Computed values

Crystal, Symmetry, Functional, Result
CoPtCu, P3m1, PET-OMat-S (machine-learned potential), conventional cell volume 39.34 Å³; number of formula units Z 1
YV2Ga4, "I4/mmm, tetragonal", DFT (r2SCAN), unit cell volume (14 atoms) 232.1 Å³; volume per atom 16.58 Å³
MnSeF, P3m1, DFT (LDA), cell volume V 49.02 Å³; number of formula units Z 1; volume per atom 16.34 Å³
TiIrSi, "P-62m, hexagonal", DFT-PBEsol, cell volume 128.5 Å³; number of atoms in the cell 9; volume per atom 14.28 Å³